Calculated properties

## LaSc2In3 (P4/mmm)
r²SCAN+SOC results
unit cell volume: 150.0 Å³
number of formula units Z: 1

## Sr2CsF5 (I4/mmm)
DFT-PBEsol results
unit cell volume (Z = 2): 317.1 Å³
volume per atom: 19.82 Å³